DFT results

BaTiO3 (110) [P4mm] covered by Si3N4 (10-10) [P31c] by r2SCAN+rVV10 => work of separation W_sep 2.90 J m-2, d_min (film–substrate) 1.66 Å, interface dipole barrier 4.70 eV
Ge1 Pt1 Zr1 (Pnma, orthorhombic) by r2SCAN + spin-orbit coupling (remark: The undoped crystal's own electrons and holes change the coefficient by 10 μV/K or more up to 10²⁰ per cm³ at 300 K, up to 10²¹ at 600 K and up to 10²¹ at 900 K, and the second set's often at heavier doping and lower temperature too. Those values, of which some even have their sign reversed, hang on the overlap, and on giving electrons and holes the same relaxation time. HSE06 gives these bands no gap) => Sc (undoped, 300 K) -66 μV K⁻¹, Sc (undoped, 600 K) -48 μV K⁻¹, Sc (undoped, 900 K) -48 μV K⁻¹